DFT results

compound; theory; remark; doping limit in cm⁻³ (log10)
WS2 containing 10^17 Nb atoms/cm³, grown at 900 °C and anion richness 0.8 (0 = anion-poor, 1 = anion-rich); r²SCAN; in holes, at the solubility limit; 20.74